Simulation summary

| Compound | Symmetry | System | Functional | Remark | Formation energy with Fermi level in mid gap [eV] |
|---|---|---|---|---|---|
| Sr3AlSb3 | Cmce, No. 64 | V_Al, in the growth that favours it most | r2SCAN+rVV10 with HSE06 band edges | further charges may be stable | 1.19 |
| YMgInS4 | Imma, No. 74 | Zr_Y, in the growth that favours it most | r2SCAN with HSE06 band edges | further charges may be stable | -0.92 |
| monazite-type BiPO4 | P21/c | F on O's site, site 4e at 0.41 0.2 0.12, in the growth that favours it most | r2SCAN with HSE06 band edges | further charges may be stable | -0.25 |
| Cd4TeSe3 | Pmm2 | Se vacancy, site 2g at 0 0.26 0.78, in the growth that favours it most | r2SCAN+rVV10 with HSE06 band edges | further charges may be stable | 1.35 |
| Mg2CdS3 | Fdd2, No. 43 | H_i, in the growth that favours it most | r2SCAN with HSE06 band edges | - | 1.56 |
| ZnSiAsP | Cc, No. 9 | Al_Zn, in the growth that favours it most | r2SCAN with HSE06 band edges | - | 0.35 |
| RbSmMo2O8 | Pbcn, No. 60 | Sm_Rb, in the growth that favours it most | r2SCAN with HSE06 band edges | further charges may be stable | -0.79 |
| Ga2GeTe | I-42d, No. 122 | H_i, in the growth that favours it most | r2SCAN+rVV10 with HSE06 band edges | - | 1.62 |
| SrMgNiH4 | P213 | Sr vacancy, in equilibrium with the phases into which the crystal would decompose | r2SCAN with HSE06 band edges | - | 2.67 |
| Cd2ZnO3 | Imm2, No. 44 | Li_Cd, in the growth that favours it most | r2SCAN with HSE06 band edges | further charges may be stable | 1.35 |
| pyrochlore Bi2Pt2O7 | - | H_i, in equilibrium with the phases into which the crystal would decompose | r2SCAN with HSE06 band edges | - | 1.37 |
| Rb5LiO2Te | P4/mmm, No. 123 | Ni_Li, in the growth that favours it most | r2SCAN+rVV10 with HSE06 band edges | further charges may be stable; Its formation energy is below zero at every Fermi level, so either the crystal takes up this defect in bulk, or a competing phase that would limit it isn't listed | -0.86 |
| ε-Ag2V4O11 | C2/m | Ag vacancy, in equilibrium with the phases into which the crystal would decompose | r2SCAN with HSE06 band edges | further charges may be stable | 1.38 |
| Ca2SiS4 | Pnma, No. 62 | H_i, in the growth that favours it most | r2SCAN with HSE06 band edges | - | 1.78 |
| Pb2(SO4)F2 | C2/c, No. 15 | N_O, site 8f at 0.09 0.36 0.29, in the growth that favours it most | r2SCAN with HSE06 band edges | - | 2.40 |
| Ba2TiOF6 | Cc, No. 9 | V_F, site 4a at 0.32 0.46 0.05, in the growth that favours it most | r2SCAN with HSE06 band edges | further charges may be stable; Its formation energy is below zero at every Fermi level, so either the crystal takes up this defect in bulk, or a competing phase that would limit it isn't listed | -1.45 |